| crystal | symmetry | method | result |
|---|---|---|---|
| Si2CGe | I-42d | r²SCAN | cell volume 238.3 Å³; number of formula units Z 4; volume per atom 14.89 Å³ |
| HfZrAsN | #160 | N12 | volume of the conventional unit cell (hexagonal axes) 178.5 Å³; number of atoms in the cell 12 |
| Tl3CuI4 | #217 | r²SCAN | volume of the unit cell 583.7 Å³; number of formula units Z 2 |
| MgIn2SnAs4 | #121 | r²SCAN | volume of the unit cell 449.0 Å³; number of formula units Z 2; volume per atom 28.06 Å³ |
| PdSi15C16 | #8 | r²SCAN | unit cell volume (Z = 2) 675.2 Å³ |
| TiTaW2 | #123 | PET-OMat-S (machine-learned potential) | unit cell volume 66.38 Å³; number of atoms in the cell 4 |
| Mn2Al5Ga | #58 | PBEsol | conventional cell volume 254.0 Å³; number of atoms in the cell 16 |
| CoCuAl2 | Cmme | LDA | unit cell volume 189.0 Å³; number of formula units Z 4 |
| Nb4C3N | #187 | PBE | volume of the unit cell (8 atoms) 91.36 Å³ |
| CaNd4S5F4 | #129 | r²SCAN | conventional cell volume 525.0 Å³; number of formula units Z 2 |
| VNi3GeSi3 | #6 | LDA | unit-cell volume 97.83 Å³; number of formula units Z 1 |
| Zn3CdHg2S6 | #1 | PBE | cell volume V 278.3 Å³; number of atoms in the cell 12 |
| Pd5Te2 | C2/m | r²SCAN | unit cell volume (Z = 4) 490.3 Å³; volume per atom 17.51 Å³ |
| NaH4F5 | I41/a | r²SCAN | unit cell volume (40 atoms) 406.8 Å³; volume per atom 10.17 Å³ |
| CoPd | #187 | EAM (force field) | volume of the conventional unit cell 26.38 Å³; number of formula units Z 1 |
| CuAgBr2 | P-4m2 | PET-MAD-S 1.6+D3(BJ) (machine-learned potential) | conventional cell volume 102.2 Å³; number of atoms in the cell 4 |